With DFT-r2SCAN, we obtain for Nb8NiBeSi2 (P422) a volume of the unit cell of 189.5 Å³ and a number of formula units Z of 1. Calculations on Ga2PAs (P3m1) with SevenNet-l3i5 (machine-learned potential) yield a volume of the conventional unit cell of 88.61 Å³ and a number of atoms in the cell of 4. With PBEsol+D3(BJ)-ATM+SOC, we obtain for BeGaAlTe4 (I-4) a conventional cell volume of 376.3 Å³, a number of formula units Z of 2 and a volume per atom of 26.88 Å³. With optB88-vdW, we obtain for GeSn2S3Se3 (Cm) a unit cell volume of 437.7 Å³ and a number of formula units Z of 2. Calculations on TiVO3 (R-3) with r²SCAN+U yield a conventional cell volume (hexagonal axes) of 314.7 Å³ and a number of atoms in the cell of 30. Calculations on Au3Sb (Pmmn) with DFT-PBEsol yield a cell volume (8 atoms) of 151.9 Å³ and a volume per atom of 18.99 Å³. With DFT-PBEsol, we obtain for CoIrSi4 (P4/mmm) a unit cell volume of 82.84 Å³ and a number of atoms in the cell of 6. Calculations on BiSb3Te6 (R3m) with SevenNet-0+D3(BJ) (machine-learned potential) yield a cell volume V (hexagonal axes, Z = 3) of 956.6 Å³. Calculations on InBi (P4/nmm) with SevenNet-l3i5 (machine-learned potential) yield a volume of the conventional unit cell of 125.6 Å³, a number of atoms in the cell of 4 and a volume per atom of 31.41 Å³. Calculations on stannite copper manganese tin selenide (I-42m) with r²SCAN+rVV10 yield a unit cell volume of 373.3 Å³ and a number of atoms in the cell of 16. Calculations on LuScAl2O6 (R3) with DFT-PBEsol yield a unit cell volume (hexagonal axes, 30 atoms) of 297.8 Å³. With DFT-r2SCAN, we obtain for barium magnesium tantalate (P-3m1) a volume of the unit cell of 205.5 Å³ and a number of formula units Z of 1. With SG4, we obtain for LaScC (Pmmn) a unit cell volume of 133.8 Å³ and a number of formula units Z of 2. Calculations on MgZnO2 (P3m1) with DFT (LDA) yield a unit cell volume (4 atoms) of 46.06 Å³ and a volume per atom of 11.51 Å³. Calculations on Ca4YO5 (I4/mmm) with DFT-r2SCAN yield a volume of the unit cell (20 atoms) of 274.6 Å³. With DFT-r2SCAN, we obtain for Ta2V2GeSi (P4mm) a unit-cell volume of 89.16 Å³ and a number of formula units Z of 1. Calculations on MnV3Se8 (P-3m1) with rVV10 yield a cell volume V (Z = 1) of 253.5 Å³ and a volume per atom of 21.13 Å³. With DFT-PBEsol, we obtain for CsCl-type RhMg (Pm-3m) a cell volume (2 atoms) of 29.31 Å³. With PET-OMAD-S (machine-learned potential), we obtain for Ba4TeSe3 (Pm-3m) a unit-cell volume of 296.9 Å³ and a number of formula units Z of 1. Calculations on K2Pd6Si (Fm-3m) with DFT-r2SCAN yield a volume of the conventional unit cell (Z = 4) of 657.7 Å³. With DFT-r2SCAN, we obtain for SrNbNO2 (P4mm) a unit cell volume (Z = 1) of 69.97 Å³. Calculations on zinc oxide (R3m) with r²SCANh yield a volume of the unit cell (hexagonal axes) of 211.3 Å³ and a number of formula units Z of 9. With rev-vdW-DF2, we obtain for Y2NiZn (Amm2) a unit-cell volume (Z = 2) of 170.8 Å³. With SevenNet-l3i5 (machine-learned potential), we obtain for Ba2AgB2O6 (C2/m) a volume of the unit cell of 330.7 Å³ and a number of formula units Z of 2.